Within r2SCAN, the (110) Y2AgSe surface (Cmcm) (terminated by Ag over Y) is found to have a workfunction of 3.39 eV. La2MgZn3Al4 (P-4m2) was studied in r2SCAN, where its G equals 47.3 GPa, its modulus of elasticity equals 116 GPa, its Poisson's coefficient ν equals 0.23, its crystal density equals 4.84 g cm⁻³, its bulk modulus −V(∂P/∂V) equals 70.6 GPa and its universal elastic anisotropy index equals 0.58. Within r2SCAN+U, K3FeO4 (Pnma) is found to have a mean K Bader volume of 18.9 Å³, a mean Fe Bader volume of 8.3 Å³ and a mean O Bader volume of 17.4 Å³. Within r2SCAN, Y3Mg3PdCu2 (P-62m) is found to have a plasma frequency ω_p of 3.7 eV, a root-mean-square Fermi velocity of 0.35 ×10⁶ m/s, a density of states at the Fermi level for both spins of 0.92 per eV per atom, an electron–phonon mass-enhancement parameter λ of 0.55, a transport electron-phonon coupling constant of 0.55 and an energy below which phonons contribute 50% of the transport coupling constant λ_tr of 12 meV.